CaxMg1−xO (x = 0.492) in Fm-3m, No. 225, random mixed crystal / HSE / calculated E_g (with SOC): 5.82 eV / calculated E_g bowing factor: 2.39 eV
layered perovskite Sr2IrO4 / r²SCAN / calculated E_g (with SOC): 0.00 eV [measured: band gap = 0.24 eV]
Ba2MgSn3 in Cm / HSE / calculated E_g (with SOC): 0.00 eV
Mg5Pt2Ag in Pbam / r²SCAN / calculated E_g (with SOC): 0.00 eV
AuCrSnSe3 in Cmcm, No. 63 / r²SCAN / calculated E_g (with SOC): 0.00 eV
Li2Sr3Tl in P-3m1 / r²SCAN / calculated E_g (with SOC): 0.00 eV
PtAgZn2 in P4/mmm, No. 123 / r²SCAN / calculated E_g (with SOC): 0.00 eV
TaNb2Au2 in I4/mmm, No. 139 / r²SCAN / calculated E_g (with SOC): 0.00 eV